DFT results

rhombohedral WMo2Ni [R-3m, rhombohedral] / PBEsol+DMFT / Sommerfeld constant 9.852 mJ/(mol K²)